First-principles data

When C12H20F2GeN2O2 (C2/c, monoclinic) is calculated with r2SCAN+rVV10, the E_above_hull is 137 meV/atom, the cohesive energy is 4.52 eV/atom and the calculated density is 1.74 g/cm^3.